Simulation summary

Calculations on I-42m Ag2BaGeS4(100) on F-43m GaAs(111)A, fit 2 with r²SCAN+rVV10 yield a work of separation of 0.807 J/m², a shortest distance across of 2.36 Å and an interface dipole of 0.206 eV.

Calculations on NdTiGe [P4/nmm] with r²SCAN yield a bulk modulus of 79 GPa.

Calculations on Al2SSe2 [I41md, tetragonal] (-2.4% uniaxial strain along [110]) with rSCAN yield a mean electron effective mass of 0.42 electron masses.

Calculations on Mn3Pt2Fe3 [R-3m, rhombohedral] (at 3 GPa) with r²SCAN (remark: not the ground state) yield a density of states within about 0.2 eV of the Fermi level of 0.479 states/eV per atom, a spin polarisation near the Fermi level of -46.57 % and a largest spin moment on one atom of 3.630 μB.

Calculations on Ni4ZnAl [C2/m, monoclinic] with r²SCAN yield an elastic constant (C44) of 112 GPa, an elastic constant (C55) of 69.4 GPa, an elastic constant (C66) of 59.5 GPa, an elastic constant (C15) of -29.7 GPa, an elastic constant (C25) of -22.4 GPa and an elastic constant (C35) of 55.2 GPa.

With PBEsol, we obtain for Au6Cu [P4/mmm, tetragonal] a lowest optical phonon at the zone centre (negative if imaginary) of 57.47 cm⁻¹, a resistivity from phonons at 300 K (in the basal plane) of 6.586 μΩ cm, a resistivity from phonons at 300 K (along c) of 6.061 μΩ cm, an electron-phonon coupling constant λ of 0.201 and an electrons' mean free path at 300 K of 23.67 nm.

Calculations on C6H15NO8 [P21, monoclinic] with r²SCAN (remark: signs depend on the cell's orientation) yield a second-harmonic coefficient (d22) of -0.50 pm/V, a second-harmonic coefficient (d14) of 0.28 pm/V, a second-harmonic coefficient (d16) of -0.17 pm/V and a second-harmonic coefficient (d23) of 0.09 pm/V.

With r²SCAN, we obtain for γ-eucryptite (LiAlSiO4) [Pc] (at 300 K) a frequency below which heat is carried in 100 nm grains (50%) of 87 cm-1 and a frequency below which heat is carried in 100 nm grains (90%) of 235 cm-1.

Calculations on the BiSe2(100) [C2/m]/BaWO4(001) [I41/a] interface with r²SCAN+rVV10 yield a work of separation of 0.396 J/m², a shortest distance across of 2.46 Å and an interface dipole of 0.696 eV.

With r²SCAN, we obtain for a neutral O vacancy in Y3BiO7 [P-1] (site 2i at 0.3 0.07 0.51, O-rich) a unrelaxed formation energy of 3.64 eV and a change of net moment of 0.0 μB.

Calculations on Ni4Ga3Ge [R3, rhombohedral] with r²SCAN yield a bulk modulus of 164 GPa.

With HSE06+SOC, we obtain for electrons in Bi2Ga4O9 [Pbam] a Seebeck coefficient at 300 K (doping 1e+18 per cm³) of -461 μV/K, a Seebeck coefficient at 300 K (doping 1e+19 per cm³) of -267 μV/K, a Seebeck coefficient at 300 K (doping 1e+20 per cm³) of -104 μV/K and a Seebeck coefficient at 300 K (doping 1e+21 per cm³) of -30 μV/K.

With r²SCAN+rVV10, we obtain for the LiRhO2(10-14) [R-3m]/AgAlS2(101) [I-42d] interface a work of separation of 1.38 J/m², a shortest distance across of 1.79 Å and an interface dipole of -1.91 eV.

With r²SCAN, we obtain for ordered Ba0.5Sr0.5GaF5 [C2, monoclinic] a mean electron effective mass of 0.58 electron masses.

With r²SCAN+U, we obtain for BiCoRhO6 [P312, trigonal] a plasma frequency of 2.08 eV, a rms Fermi velocity of 2.27 ×10⁵ m/s, a resistivity times mean free path of 30.3 ×10⁻¹⁶ Ω m², a lowest plasma frequency of 1.57 eV, a highest plasma frequency of 2.85 eV and a resistivity times mean free path along best axis of 16.2 ×10⁻¹⁶ Ω m².

Calculations on a lanthanum-for-aluminum substitution (La_Al) in Al–Si–O glass (25 at.% Al, 12.5 at.% Si and 62.5 at.% O) (mean over sites, Fermi level at the valence band's top, against double hcp La and fcc Al) with r²SCAN (remark: the same calculation in HSE06 failed its lab check; a learned potential made the glass) yield a formation energy (charge +1) of -0.63 eV, a formation energy (charge 0) of -0.77 eV and a formation energy (charge -1) of 3.72 eV.

With AK13, we obtain for BaBi [P-62m, hexagonal] a hole mass (harmonic mean over directions) of 0.866 m_e.

Calculations on Sc3SeS2 [P-3m1, trigonal] with r²SCAN yield a volume of 18.5 Å³ per atom.

With r²SCAN, we obtain for a neutral tungsten-on-tantalum antisite defect (W_Ta) (site 2 of 2) in ordered TaW0.5Mo0.5N2 [P3m1, trigonal] (32-atom cell, from the pure elements) a formation energy of 1.51 eV.

Calculations on the HfH2(101) [I4/mmm]/TiGa3(112) [I4/mmm] interface with r²SCAN+rVV10 yield a work of separation of 2.35 J/m², a shortest distance across of 1.96 Å and a contact potential of -0.23 eV.

With r²SCAN, we obtain for K2Sr(SO4)2 [C2, monoclinic] a density of 3.32 g/cm³, an energy above competing phases of -12 meV/atom and a cohesive energy of 4.68 eV/atom. Measurements on K2Sr(SO4)2 (kalistrontite, R-3m) find a density of 3.32 g/cm³ (from X-ray cell).

Calculations on Ca5Si2N6 [C2/c, monoclinic] with r²SCAN yield a formation energy of -1.35 eV per atom.

With r²SCAN+rVV10, we obtain for C8H6FNO [P21, monoclinic] an elastic constant (C44) of 5.3 GPa, an elastic constant (C55) of 5.1 GPa, an elastic constant (C66) of 6.5 GPa, an elastic constant (C15) of -2.3 GPa, an elastic constant (C25) of -2.3 GPa and an elastic constant (C35) of -5.2 GPa.

With r²SCAN+rVV10 with HSE06 band edges, we obtain for Sm substituting for Ag in tetragonal Ag2ZnSnTe4 [I-4, tetragonal] (Wyckoff 2c, x = 0, y = 0.5, z = 0.25, in the chemical potential limit that most favors the defect) (remark: further charges may be stable) a formation energy with Fermi level at valence band top (charge +2) of 1.78 eV, a formation energy with Fermi level at valence band top (charge +1) of 2.55 eV and a formation energy with Fermi level at valence band top (charge 0) of 2.91 eV.

Calculations on low quartz (SiO2) (+3% shear strain between [0001] and [11-20]) with HSE06 yield a mean electron effective mass of 0.51 electron masses. In the lab, SiO2 (amorphous) shows an electron mass of 0.5 m_e (film, tunnelling effective mass, thermally grown thin oxide, Fowler-Nordheim tunnelling).

Calculations on LaPdGa3 [I-4m2, tetragonal] with r²SCAN yield a field gradient Vzz (La) of 3.29 ×10²¹ V/m², a field gradient's asymmetry (La) of 0.00, a quadrupole coupling size (La) of 16.4 MHz, a highest NQR line (La) of 3.51 MHz, a field gradient Vzz (Pd) of -3.32 ×10²¹ V/m² and a field gradient's asymmetry (Pd) of 0.00.

Calculations on a magnesium-for-yttrium substitution (Mg_Y) in YVO4 [I41/amd, tetragonal] with HSE06 yield a transition level above valence band (+1/-1) of 1.18 eV and a transition level below conduction band (+1/-1) of 3.39 eV.

With PBEsol, we obtain for Ga3AlPAs3 [Pmm2] (+0.75% uniaxial strain along [010]) a lowest optical phonon at the zone centre (negative if imaginary) of 67.05 cm⁻¹.

With r²SCAN, we obtain for TiCoIn [Cmcm, orthorhombic] a quadrupole coupling size (Co) of 73.5 MHz, a highest NQR line (Co) of 15.6 MHz, a field gradient Vzz (In) of -11.6 ×10²¹ V/m², a field gradient's asymmetry (In) of 0.33, a quadrupole coupling size (In) of 216 MHz and a highest NQR line (In) of 35.7 MHz.

With r²SCAN+rVV10, we obtain for CsGdCdTe3 [Cmcm, orthorhombic] a rms displacement at 298 K (Cd, a) of 0.128 Å, a rms displacement at 298 K (Cd, b) of 0.154 Å, a rms displacement at 298 K (Cd, c) of 0.118 Å, a rms displacement at 298 K (Te, a) of 0.115 Å, a rms displacement at 298 K (Te, b) of 0.127 Å and a rms displacement at 298 K (Te, c) of 0.116 Å.

Calculations on Rb2TlGa3F12 [R-3m] with r²SCAN yield a field gradient Vzz (Rb) of -3.26 ×10²¹ V/m², a field gradient's asymmetry (Rb) of 0.00, a quadrupole coupling size (Rb) of 10.5 MHz, a highest NQR line (Rb) of 5.26 MHz, a field gradient Vzz (Tl) of 5.56 ×10²¹ V/m² and a field gradient's asymmetry (Tl) of 0.00.

Calculations on SnH2F4 [Cc, monoclinic] with r²SCAN+rVV10 yield a hole mass (at 4° from [101]) of 2.3 m_e, a hole mass (along b) of 5.7 m_e and a hole mass (at 21° from [10−1]) of 6.3 m_e.